DFT results

With DFT (r2SCAN), we obtain for α-B (space group R-3m) an electron density of states mass of 3.0 m_e, an effective density of conduction states at 300 K of 1.3e+20 per cm³, a distance to the next conduction band of 0.98 eV, a hole mass of 0.28 m_e, a hole density of states mass of 0.43 m_e and an effective density of valence states at 300 K of 7.1e+18 per cm³. Measurements on B (β-rhombohedral, R-3m) find a hole mass of 1.8 m_e.
Calculations on orthorhombic H1 Li1 Lu2 O3 (space group Immm) with DFT-PBEsol yield a lowest optical phonon at the zone centre (negative if imaginary) of 77.88 cm⁻¹, a mean electronic relative permittivity of 5.318 and a long-wavelength refractive index (mean over directions) of 2.306.
Calculations on rhombohedral P2 Sc1 Zr1 (space group R-3m) with N12 yield a lowest optical phonon at the zone centre (negative if imaginary) of 189.6 cm⁻¹.
Calculations on the (110) surface of Ni2AgCu5 (space group Pmm2) (4.2 Å film) with GAM yield a density of states within about 0.2 eV of the Fermi level of 0.756 states/eV per atom.
With DFT (r2SCAN), we obtain for orthorhombic Pd1 Pr1 Sn1 (space group Pnma) a states at the Fermi level per eV per atom of its element (Pr 5d) of 0.78, a states at the Fermi level per eV per atom of its element (Pd 4d) of 0.32, a states at the Fermi level per eV per atom of its element (Sn 5s) of 0.034 and a states at the Fermi level per eV per atom of its element (Sn 5p) of 0.69.
With DFT (r2SCAN), we obtain for rhombohedral ordered Ba<sub>0.75</sub>Sr<sub>0.25</sub>Mg<sub>2</sub> (space group R3m) an interband ε2 (0.5 eV) of 77, an interband ε2 (0.75 eV) of 65, an interband ε2 (1 eV) of 37, an interband ε2 (1.25 eV) of 19, an interband ε2 (1.5 eV) of 18 and an interband ε2 (2 eV) of 7.3.
With r2SCAN+rVV10 with HSE06 band edges, we obtain for the silicon vacancy (V<sub>Si</sub>) in rhombohedral In1 Si1 Te1 (space group R-3m) (remark: further charges may be stable) an emission width at 300 K (electron capture at charge -1) of 0.18 eV.
With r2SCAN+U+rVV10, we obtain for rhombohedral Cl8 Co2 Pb1 Rb1 (space group R-3) a computed band gap of 0.00 eV.